Computed values

[PBEsol] Al2NiRu in P4/mmm: lowest optical phonon at the zone centre (negative if imaginary) = 167.0 cm⁻¹, mean linear thermal expansion coefficient at 300 K = 9.103 10⁻⁶/K, thermal expansion coefficient across the c axis at 300 K = 9.530 10⁻⁶/K, thermal expansion coefficient along the c axis at 300 K = 8.250 10⁻⁶/K, mean Grüneisen parameter at 300 K = 1.773, heat capacity at constant pressure at 300 K = 90.48 J/(mol K)
[PET-OMAD-S (machine-learned potential)] NiAs-type TiAs in P63/mmc: lowest optical phonon at the zone centre (negative if imaginary) = 180.6 cm⁻¹, mean linear thermal expansion coefficient at 300 K = 12.58 10⁻⁶/K, thermal expansion coefficient across the c axis at 300 K = 43.63 10⁻⁶/K, thermal expansion coefficient along the c axis at 300 K = -49.53 10⁻⁶/K, mean Grüneisen parameter at 300 K = 1.825, heat capacity at constant pressure at 300 K = 46.96 J/(mol K)
[PBEsol] O3-NaO2Rh: lowest optical phonon at the zone centre (negative if imaginary) = 175.1 cm⁻¹, mean linear thermal expansion coefficient at 300 K = 11.12 10⁻⁶/K, mean Grüneisen parameter at 300 K = 1.374, heat capacity at constant pressure at 300 K = 78.88 J/(mol K), entropy at 298.15 K = 70.96 J/(mol K)
[PBE] antifluorite Li2Se in Fm-3m: lowest optical phonon at the zone centre (negative if imaginary) = 271.7 cm⁻¹, mean linear thermal expansion coefficient at 300 K = 24.95 10⁻⁶/K, mean Grüneisen parameter at 300 K = 1.253, heat capacity at constant pressure at 300 K = 67.68 J/(mol K), entropy at 298.15 K = 77.13 J/(mol K) [experiment: heat capacity = 71.47 J/(mol K) (298.15 K), standard entropy = 71.2 J/(mol K) (298 K)]